Computed values

[DFT-PBEsol] Na2CdGeS4 [Pmn21] (remark: doubtful): directionally averaged hole effective mass (harmonic mean) = 1.490 m_0